DFT results

PBEsol+SOC predicts that Y<sub>4</sub>NbV<sub>3</sub>Si<sub>4</sub> (No. 121) has a total spin moment of 0.14 μB per formula unit. r2SCAN+rVV10 gives MnCr2TaO8 (Cmmm) (remark: not the ground state) a total spin moment of 8.00 μB per formula unit. r2SCAN+rVV10 predicts that Mg<sub>3</sub>Si<sub>2</sub>B<sub>14</sub> (No. 6) has a total spin moment of 0.00 μB per formula unit. r2SCAN meta-GGA gives NaBaOs<sub>2</sub>O<sub>6</sub> (No. 123) a total spin moment of 0.00 μB per formula unit.